Computed values

Q: What does r2SCAN+rVV10 give for Ru2Ni4AlGe5 (space group I4/mmm)?
A: The volume of the unit cell is 302.7 Å³ and the number of formula units Z is 2.

Task: estimate the r2SCAN+rVV10 result for Ba2AgO3 (space group Immm).
Answer: volume of the unit cell (12 atoms) 215.0 Å³

Q: What does DFT-HSE06 give for Ge5SSe2Te2 (space group R3m)?
A: The volume of the unit cell (hexagonal axes, 30 atoms) is 733.5 Å³ and the volume per atom is 24.45 Å³.

Q: What does DFT-r2SCAN give for NaPdTe (space group F-43m)?
A: The volume of the unit cell is 268.7 Å³ and the number of atoms in the cell is 12.

Q: What does PET-OMat-S (machine-learned potential) give for VMoN2 (space group P-6m2)?
A: The volume of the unit cell (Z = 2) is 75.68 Å³ and the volume per atom is 9.460 Å³.

Q: What does DFT-HSE06 give for 2H-CuAlO2?
A: The volume of the unit cell (Z = 2) is 79.66 Å³.

Task: estimate the SevenNet-l3i5 (machine-learned potential) result for Ti2Nb2CoAl7 (space group Imm2).
Answer: volume of the unit cell (Z = 2) 370.1 Å³

Q: What does DFT-HSE06 give for YNi2Cu4 (space group I4/mmm)?
A: The volume of the unit cell (Z = 2) is 191.3 Å³.

Q: What does DFT-PBEsol give for In4GaAs5 (space group Imm2)?
A: The volume of the unit cell is 541.6 Å³ and the number of formula units Z is 2.

Task: estimate the HSEsol result for double half-Heusler Ti2FeNiSb2 (space group I-42d).
Answer: volume of the unit cell 403.0 Å³ and number of formula units Z 4

Q: What does PET-MAD-S 1.6 (machine-learned potential) give for Sc2SnS (space group R-3m)?
A: The volume of the unit cell (hexagonal axes) is 248.4 Å³ and the number of atoms in the cell is 12.

Task: estimate the DFT-HSE06 result for NbV3O8 (space group P2/m).
Answer: volume of the unit cell (Z = 1) 125.0 Å³

Q: What does r2SCAN+D3(BJ) give for ZrTi4S10 (space group P-3m1)?
A: The volume of the unit cell (15 atoms) is 297.1 Å³.

Task: estimate the DFT-PBEsol result for Mg3Au2In (space group P4/mmm).
Answer: volume of the unit cell 113.3 Å³, number of formula units Z 1 and volume per atom 18.89 Å³

Task: estimate the DFT (LDA) result for SnSi5Ge6 (space group Pmm2).
Answer: volume of the unit cell (12 atoms) 258.6 Å³

Task: estimate the r2SCAN+rVV10 result for Mn5CP2 (space group Cmcm).
Answer: volume of the unit cell (Z = 4) 412.2 Å³